Simulation summary

At the PBEsol level, MnNi5 [Cmmm] shows a magnetic moment per formula unit of 5.95 μB.